DFT results

We ran PET-OMat corrected by r2SCAN+U, by classical dynamics at 300 K on Co3As2O8 (P2_1/c, No. 14) and found that its linear expansion coefficient α at 300 K from MD with a DFT-corrected force field is 11.2 ppm/K.